First-principles data

Ag4Se (#14)
functional: r2SCAN+rVV10
formation energy: 0.0 eV per atom

TiZrSnS6 (#146), keeping the TiVSnS6 lattice
functional: rev-vdW-DF2
remark: doubtful: the gap is so narrow that the bands may be crossed or inverted
calculated smallest direct gap: 0.504 eV